Simulation summary

- Sc<sub>2</sub>Te<sub>2</sub>Se (space group R-3m, rhombohedral): r2SCAN+rVV10 unit cell volume (hexagonal axes, Z = 3) 411.9 Å³
- FeCo<sub>3</sub>Pt (space group Cm, monoclinic): r2SCAN unit cell volume 121.1 Å³, number of formula units Z 2
- LaYSiSe (space group R3m, rhombohedral): r2SCAN unit cell volume (hexagonal axes) 328.8 Å³, number of formula units Z 3, volume per atom 27.40 Å³
- Zr<sub>3</sub>NiCu<sub>2</sub>Al<sub>3</sub> (space group P-62m, hexagonal): HSE12s+SOC unit cell volume 147.0 Å³, number of atoms in the cell 9, volume per atom 16.34 Å³
- cubic Laves phase LaAl<sub>2</sub>: r2SCAN unit cell volume 538.1 Å³, number of formula units Z 8, volume per atom 22.42 Å³
- SrRhO2 (space group Cmcm): r2SCAN unit cell volume 241.9 Å³, number of atoms in the cell 16
- La<sub>4</sub>AsP<sub>2</sub>Se (space group P2/m, monoclinic): r2SCAN unit cell volume (Z = 1) 227.9 Å³
- L12-ordered Fe<sub>3</sub>Pt: PBE unit cell volume 52.21 Å³, number of formula units Z 1
- Cu<sub>2</sub>Re<sub>3</sub>Se<sub>6</sub> (space group C2/c, monoclinic): r2SCAN unit cell volume (88 atoms) 2012 Å³, volume per atom 22.86 Å³
- Pb<sub>2</sub>SeBr<sub>2</sub> (space group P-3m1, trigonal): r2SCAN+rVV10 unit cell volume 162.9 Å³, number of atoms in the cell 5
- 15R-SiC: r2SCAN unit cell volume (hexagonal axes, 30 atoms) 310.0 Å³, volume per atom 10.33 Å³
- HfZr<sub>3</sub>N<sub>4</sub> (space group P-6m2, hexagonal): PET-OMAD-S (machine-learned potential) unit cell volume 93.06 Å³, number of formula units Z 1, volume per atom 11.63 Å³